Q: What does HSE06 + SOC give for conduction electrons in magnesium molybdenum oxide (MgMoO4) (C2/c)?
A: The thermoelectric power at room temperature and a carrier density of 1e+18 cm⁻³ is -610 uV/K, the thermoelectric power at room temperature and a carrier density of 1e+19 cm⁻³ is -412 uV/K, the thermoelectric power at room temperature and a carrier density of 1e+20 cm⁻³ is -221 uV/K and the thermoelectric power at room temperature and a carrier density of 1e+21 cm⁻³ is -71 uV/K.

Task: estimate the r2SCAN + SOC result for p-type conduction in barium silver aluminum fluoride (BaAgAlF6) (P312) (remark: The holes are so heavy that they may hop rather than move in bands, which the calculation assumes).
Answer: thermoelectric power at room temperature and a carrier density of 1e+18 cm⁻³ 815 uV/K, thermoelectric power at room temperature and a carrier density of 1e+19 cm⁻³ 617 uV/K, thermoelectric power at room temperature and a carrier density of 1e+20 cm⁻³ 418 uV/K and thermoelectric power at room temperature and a carrier density of 1e+21 cm⁻³ 220 uV/K

Q: What does HSE06 + SOC give for conduction electrons in alpha-B (R-3m)?
A: The thermoelectric power at room temperature and a carrier density of 1e+18 cm⁻³ is -645 uV/K, the thermoelectric power at room temperature and a carrier density of 1e+19 cm⁻³ is -448 uV/K, the thermoelectric power at room temperature and a carrier density of 1e+20 cm⁻³ is -258 uV/K and the thermoelectric power at room temperature and a carrier density of 1e+21 cm⁻³ is -89 uV/K.

Task: estimate the HSE06 + SOC result for conduction electrons in gallium sulfide (Ga2S3) (I4_1md).
Answer: thermoelectric power at room temperature and a carrier density of 1e+18 cm⁻³ -408 uV/K, thermoelectric power at room temperature and a carrier density of 1e+19 cm⁻³ -240 uV/K, thermoelectric power at room temperature and a carrier density of 1e+20 cm⁻³ -138 uV/K and thermoelectric power at room temperature and a carrier density of 1e+21 cm⁻³ -43 uV/K

Task: estimate the r2SCAN + SOC result for p-type conduction in C12H10Cl2HgN2O4 (P-1).
Answer: thermoelectric power at room temperature and a carrier density of 1e+18 cm⁻³ 640 uV/K, thermoelectric power at room temperature and a carrier density of 1e+19 cm⁻³ 441 uV/K, thermoelectric power at room temperature and a carrier density of 1e+20 cm⁻³ 239 uV/K and thermoelectric power at room temperature and a carrier density of 1e+21 cm⁻³ 38 uV/K

Q: What does r2SCAN + SOC give for holes in AgCuZnSnSe4 (I-4) (remark: The undoped crystal's own electrons and holes change the coefficient by 10 μV/K or more up to 10¹⁸ per cm³ at 300 K, up to 10¹⁹ at 600 K and up to 10²⁰ at 900 K, and the second set's often at heavier doping and lower temperature too. Those values, of which some even have their sign reversed, hang on the gap, and on giving electrons and holes the same relaxation time. r2SCAN usually makes a gap too narrow. HSE06 gives these bands a gap of 0.75 eV)?
A: The thermoelectric power at room temperature and a carrier density of 1e+18 cm⁻³ is 132 uV/K, the thermoelectric power at room temperature and a carrier density of 1e+19 cm⁻³ is 294 uV/K, the thermoelectric power at room temperature and a carrier density of 1e+20 cm⁻³ is 153 uV/K and the thermoelectric power at room temperature and a carrier density of 1e+21 cm⁻³ is 66 uV/K.

Task: estimate the r2SCAN + SOC result for p-type conduction in wurtzite CdS.
Answer: thermoelectric power at room temperature and a carrier density of 1e+18 cm⁻³ 583 uV/K, thermoelectric power at room temperature and a carrier density of 1e+19 cm⁻³ 386 uV/K, thermoelectric power at room temperature and a carrier density of 1e+20 cm⁻³ 204 uV/K and thermoelectric power at room temperature and a carrier density of 1e+21 cm⁻³ 69 uV/K

Task: estimate the r2SCAN + SOC result for holes in TbPdAs (Pnma) (remark: The undoped crystal's own electrons and holes change the coefficient by 10 μV/K or more up to 10¹⁹ per cm³ at 300 K, up to 10²⁰ at 600 K and up to 10²⁰ at 900 K, and the second set's often at heavier doping and lower temperature too. Those values, of which some even have their sign reversed, hang on the overlap, and on giving electrons and holes the same relaxation time. r2SCAN can close a real gap. In the DFT code and without spin-orbit coupling, HSE06 gives these bands no gap).
Answer: thermoelectric power at room temperature and a carrier density of 1e+18 cm⁻³ 13 uV/K, thermoelectric power at room temperature and a carrier density of 1e+19 cm⁻³ 69 uV/K and thermoelectric power at room temperature and a carrier density of 1e+20 cm⁻³ 54 uV/K

Q: What does HSE06 + SOC give for conduction electrons in α-Y2TiO5?
A: The thermoelectric power at room temperature and a carrier density of 1e+18 cm⁻³ is -657 uV/K, the thermoelectric power at room temperature and a carrier density of 1e+19 cm⁻³ is -459 uV/K, the thermoelectric power at room temperature and a carrier density of 1e+20 cm⁻³ is -260 uV/K and the thermoelectric power at room temperature and a carrier density of 1e+21 cm⁻³ is -69 uV/K.

Task: estimate the HSE06 + SOC result for p-type conduction in lanthanum tin sulfide (La2SnS5) (Pbam).
Answer: thermoelectric power at room temperature and a carrier density of 1e+18 cm⁻³ 513 uV/K, thermoelectric power at room temperature and a carrier density of 1e+19 cm⁻³ 317 uV/K, thermoelectric power at room temperature and a carrier density of 1e+20 cm⁻³ 138 uV/K and thermoelectric power at room temperature and a carrier density of 1e+21 cm⁻³ 44 uV/K

Q: What does r2SCAN + SOC give for p-type conduction in magnesium hafnium tungsten oxide (MgHfWO6) (P4_2nm)?
A: The thermoelectric power at room temperature and a carrier density of 1e+18 cm⁻³ is 588 uV/K, the thermoelectric power at room temperature and a carrier density of 1e+19 cm⁻³ is 390 uV/K, the thermoelectric power at room temperature and a carrier density of 1e+20 cm⁻³ is 201 uV/K and the thermoelectric power at room temperature and a carrier density of 1e+21 cm⁻³ is 57 uV/K.

Q: What does HSE06 + SOC give for conduction electrons in rhombohedral YOF?
A: The thermoelectric power at room temperature and a carrier density of 1e+18 cm⁻³ is -661 uV/K, the thermoelectric power at room temperature and a carrier density of 1e+19 cm⁻³ is -462 uV/K, the thermoelectric power at room temperature and a carrier density of 1e+20 cm⁻³ is -264 uV/K and the thermoelectric power at room temperature and a carrier density of 1e+21 cm⁻³ is -78 uV/K.

Task: estimate the r2SCAN + SOC result for holes in LuSBr (Pmmn).
Answer: thermoelectric power at room temperature and a carrier density of 1e+18 cm⁻³ 473 uV/K, thermoelectric power at room temperature and a carrier density of 1e+19 cm⁻³ 281 uV/K, thermoelectric power at room temperature and a carrier density of 1e+20 cm⁻³ 131 uV/K and thermoelectric power at room temperature and a carrier density of 1e+21 cm⁻³ 49 uV/K

Q: What does r2SCAN + SOC give for p-type conduction in Mg3BN3 (P4/mmm) (remark: The undoped crystal's own electrons and holes change the coefficient by 10 μV/K or more up to 10¹⁸ per cm³ at 600 K and up to 10¹⁹ at 900 K, and the second set's often at heavier doping and lower temperature too. Those values, of which some even have their sign reversed, hang on the gap, and on giving electrons and holes the same relaxation time. r2SCAN usually makes a gap too narrow. HSE06 gives these bands a gap of 1.26 eV)?
A: The thermoelectric power at room temperature and a carrier density of 1e+18 cm⁻³ is 710 uV/K, the thermoelectric power at room temperature and a carrier density of 1e+19 cm⁻³ is 511 uV/K, the thermoelectric power at room temperature and a carrier density of 1e+20 cm⁻³ is 313 uV/K and the thermoelectric power at room temperature and a carrier density of 1e+21 cm⁻³ is 124 uV/K.

Task: estimate the HSE06 + SOC result for conduction electrons in gallium tin oxide (Ga4SnO8) (C2/m).
Answer: thermoelectric power at room temperature and a carrier density of 1e+18 cm⁻³ -333 uV/K, thermoelectric power at room temperature and a carrier density of 1e+19 cm⁻³ -151 uV/K and thermoelectric power at room temperature and a carrier density of 1e+20 cm⁻³ -41 uV/K

Task: estimate the r2SCAN + SOC result for p-type conduction in TlAlSiO4 (Pnma).
Answer: thermoelectric power at room temperature and a carrier density of 1e+18 cm⁻³ 757 uV/K, thermoelectric power at room temperature and a carrier density of 1e+19 cm⁻³ 559 uV/K, thermoelectric power at room temperature and a carrier density of 1e+20 cm⁻³ 363 uV/K and thermoelectric power at room temperature and a carrier density of 1e+21 cm⁻³ 179 uV/K

Q: What does HSE06 + SOC give for conduction electrons in zirconium palladium bismuth antimonide (Zr3Pd4Bi2Sb2) (I-42m)?
A: The thermoelectric power at room temperature and a carrier density of 1e+18 cm⁻³ is -452 uV/K, the thermoelectric power at room temperature and a carrier density of 1e+19 cm⁻³ is -268 uV/K, the thermoelectric power at room temperature and a carrier density of 1e+20 cm⁻³ is -147 uV/K and the thermoelectric power at room temperature and a carrier density of 1e+21 cm⁻³ is -52 uV/K.

Task: estimate the HSE06 + SOC result for p-type conduction in gallium telluride (GaTe) (R-3m).
Answer: thermoelectric power at room temperature and a carrier density of 1e+18 cm⁻³ 339 uV/K, thermoelectric power at room temperature and a carrier density of 1e+19 cm⁻³ 160 uV/K and thermoelectric power at room temperature and a carrier density of 1e+20 cm⁻³ 50 uV/K

Task: estimate the HSE06 + SOC result for conduction electrons in yttrium boride (YB4) (P4/mbm).
Answer: thermoelectric power at room temperature and a carrier density of 1e+18 cm⁻³ 2 uV/K, thermoelectric power at room temperature and a carrier density of 1e+19 cm⁻³ 2 uV/K, thermoelectric power at room temperature and a carrier density of 1e+20 cm⁻³ 3 uV/K and thermoelectric power at room temperature and a carrier density of 1e+21 cm⁻³ -2 uV/K

Task: estimate the HSE06 result for conduction electrons in Tm-Cu-Sn compound TmCuSn (P6_3/mmc).
Answer: thermoelectric power at room temperature and a carrier density of 1e+18 cm⁻³ -2 uV/K, thermoelectric power at room temperature and a carrier density of 1e+19 cm⁻³ -2 uV/K, thermoelectric power at room temperature and a carrier density of 1e+20 cm⁻³ -2 uV/K and thermoelectric power at room temperature and a carrier density of 1e+21 cm⁻³ -2 uV/K

Q: What does HSE06 + SOC give for conduction electrons in Ga2GeSe (I-42d)?
A: The thermoelectric power at room temperature and a carrier density of 1e+18 cm⁻³ is -164 uV/K, the thermoelectric power at room temperature and a carrier density of 1e+19 cm⁻³ is -50 uV/K and the thermoelectric power at room temperature and a carrier density of 1e+20 cm⁻³ is -72 uV/K.

Task: estimate the HSE06 + SOC result for conduction electrons in hafnium platinum germanide (HfPtGe) (Pnma).
Answer: thermoelectric power at room temperature and a carrier density of 1e+18 cm⁻³ -12 uV/K, thermoelectric power at room temperature and a carrier density of 1e+19 cm⁻³ -14 uV/K, thermoelectric power at room temperature and a carrier density of 1e+20 cm⁻³ -30 uV/K and thermoelectric power at room temperature and a carrier density of 1e+21 cm⁻³ -19 uV/K

Task: estimate the HSE06 + SOC result for electrons in HfVO4F (C2/m).
Answer: thermoelectric power at room temperature and a carrier density of 1e+18 cm⁻³ -559 uV/K, thermoelectric power at room temperature and a carrier density of 1e+19 cm⁻³ -362 uV/K, thermoelectric power at room temperature and a carrier density of 1e+20 cm⁻³ -176 uV/K and thermoelectric power at room temperature and a carrier density of 1e+21 cm⁻³ -49 uV/K

Task: estimate the r2SCAN + SOC result for p-type conduction in Zn5TeSe4 (R3m) (remark: The undoped crystal's own electrons and holes change the coefficient by 10 μV/K or more up to 10¹⁸ per cm³ at 900 K, and the second set's often at heavier doping and lower temperature too. Those values hang on the gap, and on giving electrons and holes the same relaxation time. r2SCAN usually makes a gap too narrow. HSE06 gives these bands a gap of 1.17 eV).
Answer: thermoelectric power at room temperature and a carrier density of 1e+18 cm⁻³ 395 uV/K, thermoelectric power at room temperature and a carrier density of 1e+19 cm⁻³ 198 uV/K and thermoelectric power at room temperature and a carrier density of 1e+20 cm⁻³ 39 uV/K